With LAK, we obtain for Cs2In2(Te4O10)(TeO3)2 [P-1, triclinic] a cell volume of 487.0 Å³ and a number of formula units Z of 1. With DFT (PBEsol), we obtain for NaNiO2 [P21/c, monoclinic] a cell volume (Z = 2) of 78.15 Å³ and a volume per atom of 9.769 Å³. Calculations on Co2CuAgAl4 [C222, orthorhombic] with DFT (r2SCAN) yield a cell volume (Z = 2) of 206.8 Å³. Calculations on SnZn4O5 [R3m] with SevenNet-0 (machine-learned potential) yield a cell volume (hexagonal axes) of 405.8 Å³, a number of atoms in the cell of 30 and a volume per atom of 13.53 Å³. With hybrid DFT (HSE06), we obtain for Ca4As2S [I-42d] a cell volume of 692.4 Å³ and a number of atoms in the cell of 28. Calculations on matlockite-type BaFI [P4/nmm] with PET-MAD-S 1.6 (machine-learned potential) yield a cell volume of 175.5 Å³ and a number of formula units Z of 2. Calculations on Bi2O2Se [I4/mmm, tetragonal] with DFT (PBE) yield a cell volume of 191.3 Å³ and a number of formula units Z of 2. With PET-MAD-S 1.6 (machine-learned potential), we obtain for Hg7Cu [Cmmm] a cell volume of 372.8 Å³ and a number of formula units Z of 2. Calculations on BaCdGa3 [I-4m2, tetragonal] with DFT (r2SCAN) yield a cell volume of 237.1 Å³ and a number of atoms in the cell of 10. With PET-OMAD-S (machine-learned potential), we obtain for Y3ZrIr4 [P4/mmm] a cell volume (8 atoms) of 151.2 Å³. With SevenNet-0+D3(BJ) (machine-learned potential), we obtain for Ba2ZrHfO6 [P4/mmm, tetragonal] a cell volume of 148.8 Å³ and a number of atoms in the cell of 10. With DFT (r2SCAN), we obtain for Ag3Sn2Ge3As6 [I-43m, cubic] a cell volume (56 atoms) of 1289 Å³ and a volume per atom of 23.01 Å³. With CHGNet 0.3.0 (machine-learned potential), we obtain for AgCo7O8 [R-3m, rhombohedral] (remark: doubtful: it relaxed to a cell whose proportions differ from the given one's by over 8%) a cell volume (hexagonal axes) of 484.9 Å³, a number of formula units Z of 3 and a volume per atom of 10.10 Å³. With DFT (PBE), we obtain for Mg2Hg2S3Se [R3m] a cell volume (hexagonal axes, 24 atoms) of 620.2 Å³. Calculations on FrAuCl4 [C2/c, monoclinic] with r²SCAN+rVV10 yield a cell volume (Z = 4) of 745.9 Å³. With DFT (PBEsol), we obtain for Ba2RhVO6 [Fm-3m, cubic] a cell volume (Z = 4) of 485.4 Å³ and a volume per atom of 12.13 Å³. With DFT-LDA, we obtain for ScGe2NbO8 [I-4m2, tetragonal] a cell volume (24 atoms) of 268.2 Å³. Calculations on Hg3PO4Br [P213] with DFT (PBE) yield a cell volume of 586.1 Å³ and a number of atoms in the cell of 36. With MACE-MPA-0 (machine-learned potential), we obtain for Fe4AlSi3 [P4/mmm, tetragonal] a cell volume (Z = 1) of 83.62 Å³. With DFT (PBEsol), we obtain for Ba3Ag3Cd2GaGe6 [F222, orthorhombic] a cell volume (Z = 4) of 1366 Å³. With DFT (PBE), we obtain for GaB2P3 [Cmc21, orthorhombic] a cell volume (24 atoms) of 345.8 Å³. With DFT (r2SCAN), we obtain for Ag8InGa4 [C2/m, monoclinic] a cell volume of 453.7 Å³, a number of formula units Z of 2 and a volume per atom of 17.45 Å³. Calculations on CuBe2GaS4 [I-42m, tetragonal] with DFT (r2SCAN) yield a cell volume of 263.4 Å³ and a number of formula units Z of 2. Calculations on NaBH4 [Cmcm, orthorhombic] with DFT (PBEsol) yield a cell volume (24 atoms) of 230.4 Å³.